{"compound": "alpha-gallium nitride", "system": "aluminum–cadmium defect pair (Al_Ga–Cd_Ga)", "method": "DFT-HSE06", "complex binding energy (energy cost of separating the pair) for (Al_Ga-Cd_Ga)^0 formed from Al_Ga^0 + Cd_Ga^0 [eV]": 0.05, "complex binding energy (energy cost of separating the pair) for (Al_Ga-Cd_Ga)^-1 formed from Al_Ga^0 + Cd_Ga^-1 [eV]": 0.06}
{"compound": "triclinic Ir8Ni7ZnLa16O48", "space_group": "P-1", "method": "r²SCAN+U", "shear modulus G [GPa]": 55, "modulus of elasticity in tension [GPa]": 149}
{"compound": "rhombohedral Y4Ba3O9", "space_group": "R3", "system": "(10-17) surface", "method": "DFT-r2SCAN", "surface formation energy [J/m2]": 1.07}
{"compound": "AlAs0.4375Sb0.5625/GaAs0.4375Sb0.5625 on InP(001)", "method": "HSE06+SOC", "conduction band offset of GaAs0.4375Sb0.5625 with respect to AlAs0.4375Sb0.5625 [eV]": -0.333, "valence band offset of AlAs0.4375Sb0.5625 with respect to GaAs0.4375Sb0.5625 [eV]": -0.454, "calculated energy gap of AlAs0.4375Sb0.5625 [eV]": 1.48, "calculated energy gap of GaAs0.4375Sb0.5625 [eV]": 0.693}
{"compound": "TaMoN", "space_group": "P4/nmm", "system": "dilute Ga solute", "method": "DFT-r2SCAN", "remark": "it replaces Ta; with a chemical potential of -1.63 eV for the replaced atom", "heat of solution with respect to the pure elemental solute [eV]": 1.08}
{"compound": "triclinic C35H24N2O14Rh2", "space_group": "P-1", "method": "r²SCAN+rVV10 shifted to the HSE06 gap", "refractive index extrapolated to infinite wavelength": 1.80, "high-frequency relative permittivity": 3.24, "index of refraction at 589 nm": 1.89, "optical anisotropy Δn in the long-wavelength limit": 0.272, "589 nm birefringence": 0.391, "Abbe number": 6.9}
{"compound": "Ga7N2P2As3", "space_group": "R3m", "system": "+0.75% biaxial strain in the (0001) plane", "method": "DFT-PBEsol", "lowest ω_opt(Γ) (< 0 if imaginary) [cm-1]": 37.45}
{"compound": "orthorhombic RuZr3", "space_group": "Cmcm", "method": "DFT-r2SCAN", "heat of formation [eV atom⁻¹]": -0.28}